beta-Be3N2 was studied in rMS-RPBEl, where its volume of the conventional unit cell equals 69.62 Å³, its number of formula units Z equals 2 and its volume per atom equals 6.962 Å³.
Within DFT (r2SCAN), MgZn6S6Se (R3m, #160) is found to have a cell volume V (hexagonal axes) of 856.8 Å³ and a number of formula units Z of 3.
Within DFT (r2SCAN), intermetallic Y3Pd3Al (Cmcm, #63) is found to have a unit cell volume of 604.2 Å³ and a number of atoms in the cell of 28.
Within MS-PBEl, the hafnium selenide HfSe2 (Pbca, #61) is found to have a unit cell volume of 545.1 Å³ and a number of formula units Z of 8.
Within r2SCAN+U, Hf2TiO5 (Pca21) is found to have a volume of the unit cell of 750.1 Å³ and a number of formula units Z of 8.
Y5Pd4Zn (P4/mmm) was studied in DFT (r2SCAN), where its unit cell volume (10 atoms) equals 216.5 Å³ and its volume per atom equals 21.65 Å³.
Within DFT (r2SCAN), the barium hafnium rhenium nitride Ba2HfReN5 (Cmcm, #63) is found to have a volume of the conventional unit cell (36 atoms) of 600.1 Å³.
intermetallic Ti4TaWAl6 (C2/m, #12) was studied in HSE12s+SOC, where its volume of the conventional unit cell (24 atoms) equals 380.1 Å³.
Within DFT (PBEsol), Pt2Fe2NiSi2 (Cm) is found to have a volume of the unit cell of 173.4 Å³ and a number of atoms in the cell of 14.
Within DFT (r2SCAN), Li2CdSiS4 (Pmn21) is found to have a volume of the conventional unit cell (Z = 2) of 330.1 Å³.
Within rev-vdW-DF2, AlGaS2Se (Cmc21) is found to have a cell volume of 415.5 Å³ and a number of atoms in the cell of 20.
Within DFT (PBEsol), In4AsSb3 (Amm2) is found to have a volume of the unit cell (16 atoms) of 528.4 Å³ and a volume per atom of 33.02 Å³.
Fe2BrF5 (Imm2, #44) was studied in r2SCAN+U, where its conventional cell volume (16 atoms) equals 241.0 Å³.
the vanadium molybdenum nitride VMoN2 (P-6m2, #187) was studied in hybrid DFT (HSE06), where its volume of the conventional unit cell (4 atoms) equals 36.38 Å³ and its volume per atom equals 9.096 Å³.
the silver mercury indium telluride AgHg2InTe4 (I-42m, #121) was studied in DFT (PBEsol), where its unit cell volume equals 540.5 Å³, its number of formula units Z equals 2 and its volume per atom equals 33.78 Å³.
Within DFT (r2SCAN), the ytterbium tungsten carbide YbW4C4 (I4/m, #87) is found to have a unit cell volume of 224.1 Å³, a number of atoms in the cell of 18 and a volume per atom of 12.45 Å³.
Within r2SCAN+D3(BJ), the sodium uranium oxide Na2UO4 (Cmmm, #65) is found to have a volume of the unit cell (14 atoms) of 220.3 Å³.
Within r2SCAN+rVV10, RbOH·2H2O (P4_2mc, #105) is found to have a volume of the conventional unit cell of 166.3 Å³ and a number of formula units Z of 2.
the barium strontium manganese oxide BaSrMn2O6 (P6_3/mmc, #194) was studied in r2SCAN+U, where its volume of the unit cell equals 245.0 Å³ and its number of atoms in the cell equals 20.
the barium indium nitride BaInN (P4/nmm, #129) was studied in WC, where its unit cell volume equals 140.7 Å³ and its number of formula units Z equals 2.
Within PBEsol+D3, Li2CdGeSe2Te2 (Fmm2, #42) is found to have a cell volume V of 841.6 Å³ and a number of atoms in the cell of 32.
the copper silicide Cu5Si (P-62m, #189) was studied in mBEEF, where its conventional cell volume equals 68.54 Å³ and its number of atoms in the cell equals 6.
Within DFT (PBEsol), Cd3ZnTe4 (R3m) is found to have a unit cell volume (hexagonal axes, 24 atoms) of 781.6 Å³ and a volume per atom of 32.57 Å³.
Within DFT (r2SCAN), intermetallic Sc6RuCo (I4/mmm, #139) (remark: doubtful) is found to have a volume of the unit cell (16 atoms) of 332.0 Å³.
Within DFT (LDA), CsI (Fm-3m) is found to have a unit cell volume (Z = 4) of 410.3 Å³.
the scandium iron cobalt carbide ScFe2CoC (P4/mmm, #123) was studied in hybrid DFT (HSE06), where its unit cell volume equals 63.41 Å³, its number of atoms in the cell equals 5 and its volume per atom equals 12.68 Å³.
Within DFT (PBEsol), the lithium vanadium oxide Li3VO4 (P2/c, #13) is found to have a unit cell volume (Z = 2) of 133.5 Å³.
Within PET-OMat-S (machine-learned potential), intermetallic Ta7Ni (Im-3m, #229) is found to have a unit cell volume (Z = 2) of 277.6 Å³ and a volume per atom of 17.35 Å³.
Within vdW-DF-cx, the scandium indium nitride Sc5InN6 (C2/m, #12) is found to have a volume of the conventional unit cell (24 atoms) of 276.9 Å³.
ilmenite-type CuVO3 (R-3, #148) was studied in r2SCAN+U, where its unit cell volume (hexagonal axes) equals 296.1 Å³ and its number of atoms in the cell equals 30.
Within r2SCAN+U, ordered W0.5Mo0.5O3 (P2_1, #4) is found to have a conventional cell volume of 211.4 Å³, a number of atoms in the cell of 16 and a volume per atom of 13.21 Å³.
intermetallic Au3Sn (P6_3/mmc, #194) was studied in PET-OMat-S (machine-learned potential), where its cell volume V equals 160.6 Å³ and its number of formula units Z equals 2.